Calculated properties

When Sr4Fe2O7 in C2/m is calculated with r²SCAN, the density is 5.16 g/cm³, the formation energy ΔEcp relative to the most competing phases is 26 meV/atom and the cohesive energy of the solid is 5.36 eV per atom.
When Ti4InB2C2 in R3m is calculated with r²SCAN, the ΔEf is -0.93 eV per atom.
When Cu2MgThSe4 in Pm is calculated with r²SCAN, the total magnetic moment per atom is 0.00 Bohr magnetons per atom.
We ran r²SCAN+rVV10 on CuFeCl4 in Cmcm and found that its density is 3.52 g/cm³, its formation energy ΔEcp relative to the most competing phases is 35 meV/atom and its cohesive energy of the solid is 3.37 eV per atom.
We ran VASP (RPBE) on Re(0001)-supported Pt3Sn with an applied strain of −1.5% at 250 °C and found that its minimum energy change for swapping with a second-layer atom is 1.06 eV, its adsorption energy per adsorbed CO is -0.471 eV, its M–CO stretching frequency of atop CO is 424 1/cm and its C–O stretch frequency of on-top CO is 2060 1/cm.
We ran r²SCAN on TlAlTiO4 in Imm2 and found that its ΔEf is -2.74 eV per atom.
When PdSnPo in P213 is calculated with PBEsol, the ΔEf is -0.33 eV per atom.
We ran PBEsol on MoPt in Pmma and found that its superconducting coherence length in the clean limit is 232 nm, its twice the first moment of the Eliashberg function α²F(ω) is 230 meV², its spread of SC gap Δ(k) over the FS is 49 %, its defect-free London length λL is 47 nm and its logarithmic average phonon frequency ω_log is 19.5 meV.